Simulation summary

## vacancy-ordered double perovskite Rb2TiBr6(110) surface, terminated by 2 Br over Rb2TiBr2
r²SCAN+rVV10 results
outer atoms move out from slab middle (Br): -0.02 Å

## Nd2NCl3(100) surface in Pbcn, #60, terminated by Cl over Nd
r2SCAN meta-GGA results
outer atoms move out from slab middle (Cl): 0.00 Å

## Cr2XeF10(001) surface in P-1, #2, terminated by F over CrF, F, F, Xe and F
r²SCAN+U+rVV10 results
outer atoms move out from slab middle (F): -0.99 Å

## SrFeF5(010) surface in P21/c, #14, terminated by half a plane of F over F
r²SCAN+U results
outer atoms move out from slab middle (F): 0.01 Å

## ordered AlAs0.5P0.5(102) surface in I-42d, #122, terminated by Al2AsP over Al2AsP
r2SCAN meta-GGA results
outer atoms move out from slab middle (Al): -0.45 Å
outer atoms move out from slab middle (As): 0.24 Å
outer atoms move out from slab middle (P): 0.14 Å

## bcc Cs(110) surface, terminated by Cs over Cs
r2SCAN meta-GGA results
outer atoms move out from slab middle (Cs): -0.15 Å

## chalcopyrite CuAlS2(102) surface, terminated by CuAlS2 over CuAlS2
r2SCAN meta-GGA results
outer atoms move out from slab middle (Cu): -0.50 Å

## Sr3V2H2O5(103) surface in Immm, #71, terminated by half a plane of O over Sr
r2SCAN meta-GGA results
outer atoms move out from slab middle (O): -0.29 Å

## VMo2O6 in P42/mnm, (100) surface, ending in 3 O over VMo2
r2SCAN meta-GGA results
outer atoms move out from slab middle (O): 0.11 Å

## ilmenite-type ZnSiO3 in R-3, (0001) surface, ending in Zn over 3 O
r2SCAN meta-GGA results
outer atoms move out from slab middle (Zn): -0.40 Å

## Ga7Te10(01-12) surface in R32, #155, terminated by Ga over Ga and Te
r²SCAN+rVV10 results
outer atoms move out from slab middle (Ga): -0.68 Å

## CdGa4P4S(11-20) surface in R3m, #160, terminated by CdGa4P4S over CdGa4P4S
r2SCAN meta-GGA results
outer atoms move out from slab middle (P): 0.16 Å
outer atoms move out from slab middle (Ga): -0.46 Å
outer atoms move out from slab middle (S): 0.39 Å
outer atoms move out from slab middle (Cd): -0.16 Å